Calculated properties

r²SCAN+U predicts that triple perovskite barium nickel niobate (evaluated at temperature T = 300 K) has a third-order force as a percentage of the second-order force for classical thermal displacements of 14, a 4ph percentage of the scattering rate of heat-carrying modes of 6 and a tunnelling contribution as a percentage of thermal conductivity of 9.

r2SCAN meta-GGA predicts that MgNiRh (Imma, no. 74) has a magnesium electric field gradient (Vzz) of 0.56 ×10²¹ V/m², an asymmetry parameter η of the Mg EFG tensor of 0.99, a Mg NQCC (absolute value) of 2.68 MHz, a frequency of the uppermost Mg NQR line of 0.709 MHz, a nickel electric field gradient (Vzz) of -0.94 ×10²¹ V/m² and an asymmetry parameter η of the Ni EFG tensor of 0.32.

HSE06 hybrid DFT gives La3PtTe2 (I4/mmm) a density of states within about 0.2 eV of the Fermi energy of 0.545 states/eV per atom.

r2SCAN meta-GGA gives hexagonal YGaO3 (P6_3cm, no. 185) (evaluated at temperature T = 600 K) a 50% thermal conductivity accumulation frequency at 100 nm grain size of 79 cm^-1 and a 90% thermal conductivity accumulation frequency at 100 nm grain size of 185 cm^-1.

r²SCAN + spin-orbit coupling gives electrons in tellurium dioxide (TeO2) (Pmc2_1, no. 26) a Seebeck coefficient S at T = 300 K and doping concentration 1e+18 cm⁻³ of -611 μV/K, a Seebeck coefficient S at T = 300 K and doping concentration 1e+19 cm⁻³ of -414 μV/K, a Seebeck coefficient S at T = 300 K and doping concentration 1e+20 cm⁻³ of -226 μV/K and a Seebeck coefficient S at T = 300 K and doping concentration 1e+21 cm⁻³ of -80 μV/K.

r2SCAN meta-GGA predicts that Sr3ZnON2 (P4/mmm) has an rms thermal displacement of Sr atoms parallel to c at 298 K of 0.081 Å, an rms thermal displacement of Sr atoms normal to the c axis at 298 K of 0.085 Å, an rms thermal displacement of Zn atoms parallel to c at 298 K of 0.079 Å, an rms thermal displacement of Zn atoms normal to the c axis at 298 K of 0.091 Å, an rms thermal displacement of O atoms parallel to c at 298 K of 0.084 Å and an rms thermal displacement of O atoms normal to the c axis at 298 K of 0.109 Å.

r²SCAN+rVV10 gives Ba6PdS5 (C2/m, no. 12) a Ba root mean square displacement (1D RMSD) at 298 K of 0.104 Å, a Pd root mean square displacement (1D RMSD) at 298 K of 0.134 Å and a S root mean square displacement (1D RMSD) at 298 K of 0.108 Å.

HSE06 hybrid DFT gives the Sn–Sn complex (SnHf–SnHf) in monoclinic hafnia (P2_1/c, no. 14) an Eb (Sn_Hf^0 + Sn_Hf^+ → (Sn_Hf–Sn_Hf)^+, isolated defects minus complex) of 0.08 eV, an Eb (Sn_Hf^0 + Sn_Hf^0 → (Sn_Hf–Sn_Hf)^0, isolated defects minus complex) of 0.04 eV and an Eb (Sn_Hf^2- + Sn_Hf^0 → (Sn_Hf–Sn_Hf)^2-, isolated defects minus complex) of 0.22 eV.

r2SCAN meta-GGA gives Cu2GaFeTe4 (I-4, no. 82) a net magnetization of 0.5 μB per atom.

r2SCAN meta-GGA gives NaSr2LaTi4O12 (P-42m) a CBM effective mass of 0.80 m₀.

r2SCAN meta-GGA gives LaSc2Ag2 (P4/mbm, no. 127) a density of states at the Fermi level of 0.91 per eV per atom.

r²SCAN+rVV10 shifted to the HSE06 gap predicts that C4H10O6Zn (C2/c) has a n (λ = 589 nm, E nearly ⊥ bc) of 1.49, a refractive index nb at 589 nm of 1.54 and a refractive index (589 nm, 4° from c) of 1.59.

SevenNet-0 (machine-learned potential) predicts that ZrCu2Ga (Fm-3m, no. 225) (uniaxial [111] strain of -2.25%) has a mean atomic volume of 15 Å³ per atom.

PET-MAD-S 1.6 (machine-learned potential) predicts that Rb2LaBiTe4 (P2/m) has a modulus of rigidity (Hill average) of 15.40 GPa, a polycrystalline Young's modulus (Hill) of 39.11 GPa, a Poisson's ratio from the Hill-averaged bulk and shear moduli of 0.270, a longitudinal acoustic velocity (polycrystalline average) of 3.023 km/s, a transverse wave speed cT in a polycrystalline solid of 1.697 km/s and a Debye temperature from elastic wave velocities of 164.5 K.

DFT (PBEsol) predicts that Y4N2O3 (C2/m, no. 12) has a lowest zone-center optical phonon frequency (negative if imaginary) of 96.66 cm^-1, an ε∞ (isotropic average) of 5.436 and a direction-averaged n(0) of 2.332.

r²SCAN + spin-orbit coupling gives electrons in TaPtAl (F-43m, no. 216) (remark: The undoped crystal's own electrons and holes change the coefficient by 10 μV/K or more up to 10¹⁹ per cm³ at 900 K, and the second set's often at heavier doping and lower temperature too. Those values hang on the gap, and on giving electrons and holes the same relaxation time. HSE06 gives these bands a gap of 1.12 eV) a Seebeck coefficient S at T = 300 K and doping concentration 1e+18 cm⁻³ of -415 μV/K, a Seebeck coefficient S at T = 300 K and doping concentration 1e+19 cm⁻³ of -224 μV/K, a Seebeck coefficient S at T = 300 K and doping concentration 1e+20 cm⁻³ of -78 μV/K and a Seebeck coefficient S at T = 300 K and doping concentration 1e+21 cm⁻³ of -23 μV/K.

r²SCAN+rVV10 gives Ba3La3YTe8 (R-3m, no. 166) a mean Bader basin volume V_Bader of Ba of 29.5 Å^3, a mean Bader basin volume V_Bader of La of 24.5 Å^3, a mean Bader basin volume V_Bader of Y of 17.2 Å^3 and a mean Bader basin volume V_Bader of Te of 50.5 Å^3.

GW (G₀W₀@r²SCAN) gives Hf2Ni2InBi (I-42d, no. 122) a Z factor at the valence band edge of 0.76 and a quasiparticle weight at the conduction band minimum of 0.72.

r²SCAN+rVV10 and r²SCAN gives Ba2MgBi2 (Cmc2_1, no. 36) a frequency of the strongest IR mode of 218 cm^-1, an intensity of the strongest IR band of 190 km/mol, a total intensity of the IR-active modes of 885 km/mol and a highest longitudinal-optic (LO) polar mode frequency of 229 cm^-1.

r2SCAN meta-GGA gives WC-type molybdenum monocarbide a K0 of 364 GPa.

r²SCAN+rVV10 predicts that NaAgBiBr5 (C2/c, no. 15) has a NN Ag–Br separation of 2.66 Å, a NN Na–Br separation of 2.81 Å and a NN Bi–Br separation of 2.85 Å.

DFT (PBEsol) gives LaIrGe2Si (I4mm, no. 107) (remark: without LO-TO splitting) an ω_max(Γ) of 384 cm^-1.

r2SCAN meta-GGA gives Ba3RhNb4O15(101) (P4/mbm, no. 127) a surface energy per unit area of 1.0 J/m^2.

r2SCAN meta-GGA gives magnesium hydrogen selenite (Mg(HSeO3)2) (P2_1/c, no. 14) (evaluated at temperature T = 300 K) a cutoff frequency for 50% of the phonon heat transport of 52 cm^-1 and a cutoff frequency for 90% of the phonon heat transport of 197 cm^-1.